Calculated properties

crystal	space group	system	method	remark	result
cubic CsK$_{2}$Sb	-	Sn at the Sb position	r2SCAN+rVV10 with HSE06 band edges	-	zero phonon line (hole capture at charge -1) 1.14 eV; relaxation energy (hole capture at charge -1) 0.26 eV; mean phonon energy (hole capture at charge -1) 14 meV; lower bound on the Huang Rhys factor (hole capture at charge -1) 19.0; classical barrier to nonradiative capture (hole capture at charge -1) 0.74 eV; emission peak if radiative (hole capture at charge -1) 0.88 eV
C$_{16}$H$_{12}$CoN$_{2}$O$_{6}$	#14	O 1s core level, reference: IrO2, in space group 136	DFT-r2SCAN	-	binding energy from the valence band top 531.62 eV; binding energy shift 1.62 eV; initial state part of the shift -1.08 eV; screening part of the shift 2.70 eV
Y5Ru4Ga	P4/mmm	-	DFT-r2SCAN	-	wavelength (dip in reflectance) 450 nm; reflectance (dip in reflectance) 40 %
GaSn intermetallic	#59	119Sn Mössbauer parameters	DFT-r2SCAN	-	isomer shift against CaSnO3 or SnO2 (Sn) 2.90 mm/s; quadrupole splitting (Sn) 0.29 mm/s; field gradient Vzz (Sn) -3.36 ×10²¹ V/m²; field gradient's asymmetry (Sn) 0.38
cesium mercury titanium sulfide (Cs$_{2}$HgTiS$_{4}$)	#70	-	r2SCAN+rVV10	-	electrons per atom (filled shells, Cs 5p) 6.0; band centre from the valence band top (filled shells, Cs 5p) -7.47 eV; electrons per atom (filled shells, Hg 5d) 9.9; band centre from the valence band top (filled shells, Hg 5d) -6.25 eV; electrons per atom (filled shells, Ti 3d) 2.7; electrons per atom (filled shells, S 3p) 4.9
hafnium tungsten iron boride (Hf$_{2}$WFe$_{5}$B$_{2}$)	#127	-	DFT-r2SCAN	-	states at the Fermi level 0.093 per eV per atom
BeCdGe$_{2}$P$_{4}$	#82	n-type carriers	r2SCAN + spin-orbit coupling	-	Seebeck coefficient at 900 K (doping 1e+18 per cm³) -655 μV/K; Seebeck coefficient at 900 K (doping 1e+19 per cm³) -461 μV/K; Seebeck coefficient at 900 K (doping 1e+20 per cm³) -280 μV/K; Seebeck coefficient at 900 K (doping 1e+21 per cm³) -150 μV/K
potassium thallium cobalt chloride (KTlCoCl$_{4}$)	#11	-	DFT-HSE06	-	theoretical least direct gap 4.29 eV; theoretical band gap with spin-orbit coupling 4.25 eV
hafnium sulfide (HfS)	#194	-	DFT-r2SCAN	metallic, and in good metals electrons carry most of the heat	bulk over shear modulus 1.63; longitudinal sound speed 5.29 km/s; transverse sound speed 3.07 km/s; mean sound speed 3.41 km/s; Debye temperature 395 K; minimum lattice thermal conductivity 0.96 W/(m K)
InSbS$_{2}$	#11	-	r2SCAN+rVV10	-	theoretical least direct gap 0.35 eV
bismuth gallium chromium oxide (BiGaCrO$_{6}$)	#102	-	DFT-r2SCAN	-	quadrupole coupling size (Ga) 10.8 MHz; highest NQR line (Ga) 5.42 MHz; field gradient Vzz (Cr) -9.76 ×10²¹ V/m²; field gradient's asymmetry (Cr) 0.40; quadrupole coupling size (Cr) 35.4 MHz; highest NQR line (Cr) 18.2 MHz
strontium lead phosphide (SrPb$_{2}$P$_{2}$)	#166	-	DFT-HSE06	-	theoretical least direct gap 0.41 eV; theoretical band gap with spin-orbit coupling 0.19 eV; theoretical least direct gap with spin-orbit coupling 0.19 eV
TiMnFePt intermetallic	#216	under biaxial strain of +1.5% in the (001) plane	MACE-MPA-0 (machine-learned potential)	-	volume 14.3 Å³ per atom
α-Ga$_{2}$O$_{3}$	-	-	r2SCAN with HSE06 band edges	-	p type limit above valence band 1.11 eV; n type limit below conduction band -0.35 eV
CsCl-type CoSi	-	Al at the Co position, 1 in every 16 substituted	N12	doubtful	substitution energy 2.21 eV
Ti$_{4}$Pd$_{2}$Zn intermetallic	#166	-	DFT-r2SCAN	-	volume 15.6 Å³ per atom
MnZr(BO3)2	R-3	at 600 K	r2SCAN+U	-	lattice thermal conductivity (a) 3.8 W/(m K); lattice thermal conductivity (b) 3.8 W/(m K); lattice thermal conductivity (c) 2.7 W/(m K)
ytterbium vanadium oxide (YbVO$_{3}$)	#62	(001) surface, 10.3 Å thick layer	DFT-PBEsol	-	mean distance to the nearest neighbour 1.950 Å; distance between the film's outermost nuclei 9.564 Å; shortest distance between two atoms 1.749 Å
barium palladium zinc antimonide (Ba$_{2}$Pd$_{4}$ZnSb$_{3}$)	#115	-	DFT-r2SCAN	-	colour CIELAB (L*) 74; colour CIELAB (a*) 11; colour CIELAB (b*) 19; colour CIELAB (C*) 22
erbium copper germanide (ErCuGe)	#186	-	DFT-r2SCAN	metallic, and in good metals electrons carry most of the heat	bulk over shear modulus 1.58; longitudinal sound speed 4.47 km/s; transverse sound speed 2.62 km/s; mean sound speed 2.91 km/s; Debye temperature 329 K; minimum lattice thermal conductivity 0.78 W/(m K)
chromium titanium oxide (CrTiO$_{4}$)	#13	-	r2SCAN+U shifted to the HSE06 gap	-	refractive index at 589 nm (at 28° from a) 3.05; refractive index at 589 nm (at 26° from c) 2.73; refractive index at 589 nm (along b) 3.20
thallium magnesium fluoride (Tl$_{3}$Mg$_{2}$F$_{7}$)	#139	-	DFT-r2SCAN	-	hole mass (in the ab plane) 0.99 m_e
zinc-blende BAs	-	migration of the Ca interstitial, +2 charge state	DFT-HSE06	this method missed its lab check	migration barrier (in all three dimensions) 2.40 eV
ordered W$_{0.5}$Mo$_{0.5}$S$_{2}$	#38	S 2p core level, reference: 2H-TaS2, in space group 194	DFT-r2SCAN	-	binding energy from the valence band top 161.93 eV; binding energy shift 1.12 eV; initial state part of the shift 0.83 eV; screening part of the shift 0.29 eV